1. ZnSiN2 [I-42d], (101) surface, ending in half a plane of N over Zn: DFT-r2SCAN surface relaxation Δz of the outer N atoms (relative to the slab center, outward positive) -0.03 Å
2. Cu₂PdSc₂ (101) [P4/mbm], 12.3 Å film: DFT-HSE06 E_vac − E_F 3.17 eV
3. CuGe₂MnY [I4̄m2], neutral vacancy on the copper sublattice, 25-atom cell, from the pure elements: DFT-r2SCAN energy of formation 0.96 eV
4. Cu2Sb-type manganese aluminum germanide, -2% biaxial strain in the (110) plane: DFT-r2SCAN lowest zone-center optical phonon frequency (negative if imaginary) 125.4 1/cm
5. AuHfInNb₃ [P1]: rMS-RPBEl (remark: doubtful: it includes the strain energy of another functional's geometry) heat of formation -0.16 eV atom⁻¹
6. Hf2RhIrAs2 [Pm], Ir vacancy, site 1b at 0.69 0.5 0.56, in the growth that favours it most: r²SCAN with HSE06 band edges formation energy at the VBM for charge state +1 0.68 eV, formation energy at the VBM for charge state 0 1.24 eV
7. Sr2Pd3ZnSi4 [P-4m2]: DFT-r2SCAN (remark: metallic, and in good metals electrons carry most of the heat) K/μ 2.23, longitudinal acoustic velocity 5.10 km s⁻¹, transverse speed of sound 2.70 km s⁻¹, mean acoustic wave velocity 3.02 km s⁻¹, Debye temperature 339 K, theoretical minimum κ_L 0.83 W/m-K
8. Sr2Zn3InSn4 [P-4m2]: DFT-r2SCAN compression modulus 50 GPa
9. BaSe₆Si₄Sr₇ [P2₁/m]: DFT-r2SCAN theoretical density 4.05 g/cm³, decomposition energy ΔE_d (compound minus competing phases) 38 meV/atom, energy of cohesion 4.38 eV atom⁻¹
10. ζ-Fe2N-type W₂C (111) grown on cubic TiRu (100): r²SCAN+rVV10 separation work 5.03 J m⁻², closest atomic contact across the interface 2.22 Å, interfacial contact potential 0.57 eV
11. BaInGa2Ge [Imm2]: DFT-r2SCAN unscreened Drude plasma frequency ħω_p 4.45 eV, smallest eigenvalue of the unscreened plasma frequency tensor 1.98 eV, energy of the lowest plasmon mode 11.81 eV, solar absorptivity of the opaque material 39 %, daylight transmittance of a 10 nm film 16 %, hyperbolic window width 0.00 eV
12. AgPd₃Sr₂ [P6₃/mmc]: DFT-r2SCAN plasma frequency 3.00 eV, v_F,rms 4.53 ×10⁵ m/s, figure of merit ρ_0λ 26.4 ×10⁻¹⁶ Ω m²
13. WZn₃Zr₄ [P4/mmm]: DFT-r2SCAN density of states at the Fermi level with spin-orbit coupling 0.59 per eV per atom, cohesive energy including spin-orbit coupling 4.50 eV atom⁻¹
14. Cu₂RbTaTe₄ [Ama2]: r²SCAN+rVV10 K/μ 2.55, longitudinal acoustic velocity 2.43 km s⁻¹, transverse speed of sound 1.23 km s⁻¹, mean acoustic wave velocity 1.38 km s⁻¹, Debye temperature 131 K, theoretical minimum κ_L 0.28 W/m-K
15. cubic indium(III) oxide, complex of substitutional nitrogen on the oxygen site and a vacancy on the indium sublattice: DFT-HSE06 (2+/4+) CTL above the VBM 1.02 eV, (2+/4+) CTL below the CBM 1.59 eV, (0/2+) CTL above the VBM 2.38 eV, (0/2+) CTL below the CBM 0.22 eV
16. AsS₂Sb₂ (101̄) [C2/m], top layer S, then Sb and As: r²SCAN+rVV10 direction-averaged surface stress (tensile positive) 0.2 N/m